First-principles data

* Mg2Sc6C (Fm-3m): r²SCAN colour CIELAB (L*) 73, colour CIELAB (a*) 6, colour CIELAB (b*) 4, colour CIELAB (C*) 7
* CdPuNa2Sb2 (Pmc21): r2SCAN+rVV10 plasma frequency 0.97 eV, rms Fermi velocity 1.72 ×10⁵ m/s, resistivity times mean free path 116 ×10⁻¹⁶ Ω m², lowest plasma frequency 0.83 eV, highest plasma frequency 1.04 eV, resistivity times mean free path along best axis 85.0 ×10⁻¹⁶ Ω m²
* Ca3Na2Si3O10 (C2/c): r²SCAN field gradient Vzz (Na) 1.26 ×10²¹ V/m², field gradient's asymmetry (Na) 0.87, quadrupole coupling size (Na) 3.16 MHz, highest NQR line (Na) 1.77 MHz
* RbGa3Se2O6F6 (P63mc): r2SCAN + spin-orbit coupling valence spin splitting 0.00 meV, conduction spin splitting 11 meV, conduction spin splitting coefficient α 0.14 eV Å
* Rb2Se3 (Cmc21): HSE06 + spin-orbit coupling undoped conductivity over relaxation time (a, 900 K) 0.0019 ×10¹⁸ per Ω m s, undoped conductivity over relaxation time (b, 900 K) 8.7e-05 ×10¹⁸ per Ω m s, undoped conductivity over relaxation time (c, 900 K) 0.0011 ×10¹⁸ per Ω m s
* Cu2CdSiS4 (Pmn21), (110) surface, ending in CdS over CuS: r²SCAN outer atoms move out from slab middle (S) 0.08 Å, outer atoms move out from slab middle (Cd) -0.59 Å
* C32H16Cl2GeN8 (P-1): r2SCAN+rVV10 electrons per atom (filled shells, N 2p) 3.5, band centre from the valence band top (filled shells, N 2p) -5.04 eV, electrons per atom (filled shells, H 1s) 0.7, band centre from the valence band top (filled shells, H 1s) -6.34 eV, electrons per atom (filled shells, Cl 3p) 5.5, band centre from the valence band top (filled shells, Cl 3p) -2.49 eV
* CrO(PO4) (Cc): r2SCAN+U largest spin moment within a sphere 0.83 μB, best other order less best altermagnet -3.9 meV per magnetic atom
* Fe2Cu2TeO6 (C2/m): PET-OMat-S (machine-learned potential) (remark: without LO-TO splitting) highest zone-center phonon frequency 492 cm⁻¹
* PdSe (palladium monoselenide) (R-3m): r2SCAN+rVV10 net magnetic moment 0.00 μB per atom
* KH3PO3F (P21/c): r²SCAN vibrational free energy (50 K) 139 meV/atom, vibrational free energy (100 K) 137 meV/atom, vibrational free energy (200 K) 126 meV/atom, vibrational free energy (298 K) 109 meV/atom, vibrational free energy (600 K) 33 meV/atom, vibrational free energy (1000 K) -114 meV/atom
* Ti2CuZn8 (C2/m): r²SCAN resistivity times mean free path along worst axis 27.2 ×10⁻¹⁶ Ω m²
* CuZr6O (P-1), (010) facet, top layer a half-occupied layer of O, then Zr: r²SCAN tensile surface stress averaged over directions 2.0 N/m
* SnMg7 (I4/mmm): TPSS density of states within about 0.4 eV of the Fermi level 0.393 states/eV per atom
* Cs4FrHBr4 (I4/m), -1.5% uniaxial strain along [100]: r²SCAN energy relative to the unstrained cell 0.538 meV/atom, uniaxial stress, positive in tension -0.245 GPa
* MoNbB2 (Pmc21): r²SCAN quadrupole coupling size (Mo) 1.12 MHz, highest NQR line (Mo) 0.328 MHz
* Er3Au3Sb4 (I-43d), at 300 K: r²SCAN lattice thermal conductivity 1.2 W/(m K), isotopically pure lattice thermal conductivity 1.2 W/(m K), lattice thermal conductivity in 100 nm grains 0.79 W/(m K), lattice thermal diffusivity 0.69 mm²/s, isochoric heat capacity 1.70 MJ/(m³ K), heat capacity weighted anharmonic linewidth percent of frequency 1.7
* AgCuLa2 (Pmc21): r²SCAN mean Bader basin volume (La) 26.6 Å³, mean Bader basin volume (Cu) 25.1 Å³, mean Bader basin volume (Ag) 28.6 Å³
* SnZn3Ir2Ca2 (Cm): r²SCAN (remark: metallic, and in good metals electrons carry most of the heat) bulk over shear modulus 2.33, longitudinal sound speed 3.44 km/s, transverse sound speed 1.80 km/s, mean sound speed 2.01 km/s, Debye temperature 221 K, minimum lattice thermal conductivity 0.53 W/(m K)
* Cs3MoSe3 (C2/m): r2SCAN + spin-orbit coupling valence spin splitting 0.00 meV, valence spin splitting coefficient α 0.00 eV Å, conduction spin splitting 0.00 meV, conduction spin splitting coefficient α 0.00 eV Å
* Ir2PdO6 (P321): r²SCAN calculated band gap 0.12 eV
* Ru3MnHf4 (P4/mmm): r²SCAN electrons per atom (filled shells, Hf 5d) 2.9, band centre from the Fermi level (filled shells, Hf 5d) -2.52 eV, electrons per atom (filled shells, Mn 3d) 6.0, band centre from the Fermi level (filled shells, Mn 3d) -1.10 eV, electrons per atom (filled shells, Ru 4d) 7.4, band centre from the Fermi level (filled shells, Ru 4d) -2.58 eV
* Rh3CoO6 (R3), temperature: 300: HSE06 lattice thermal conductivity along c at 300 K by the Boltzmann equation in HSE06 67.62 W/(m K)
* Zn3Cu2La (P6/mmm): r²SCAN permittivity at 633 nm (ε1) -7.1, permittivity at 633 nm (ε2) 13
* HfYLa2 (Pmmm): PBEsol bulk modulus 44 GPa
* AgRh2Sr6 (P-31m), (10-11) facet, 9.5 Å film: PBEsol density of states within about 0.2 eV of the Fermi level 0.616 states/eV per atom
* Mg4IrPtSi2 (P-6m2): r²SCAN (remark: metallic, and in good metals electrons carry most of the heat) electronic thermal conductivity by Wiedemann Franz at 300 K 88 W/(m K), bulk over shear modulus 1.51, longitudinal sound speed 5.63 km/s, transverse sound speed 3.34 km/s, mean sound speed 3.70 km/s, Debye temperature 431 K, minimum lattice thermal conductivity 1.0 W/(m K)
* La2MgTiO6 (P21/c), holes: HSE06 + spin-orbit coupling Seebeck coefficient at 300 K (doping 1e+18 per cm³) 625 μV/K, Seebeck coefficient at 300 K (doping 1e+19 per cm³) 428 μV/K, Seebeck coefficient at 300 K (doping 1e+20 per cm³) 244 μV/K, Seebeck coefficient at 300 K (doping 1e+21 per cm³) 118 μV/K
* AlCaGeF (P4/nmm): r²SCAN shear modulus 35.4 GPa, Young's modulus 89.6 GPa, Poisson ratio 0.27, density 3.67 g/cm³, hydrostatic bulk modulus 62.3 GPa, universal anisotropy index 0.73
* Ti4CoSi (P4/mcc): r²SCAN quadrupole coupling size (Co) 50.1 MHz, highest NQR line (Co) 10.7 MHz, field gradient Vzz (Si) 3.90 ×10²¹ V/m², field gradient's asymmetry (Si) 0.00
* PdSr (Cmcm): r²SCAN phonon energy below which half of the resistivity at 77 K lies 8.7 meV
* infinite-layer NiLaO2: HSE06 (remark: doubtful) net magnetic moment 0.24 μB per atom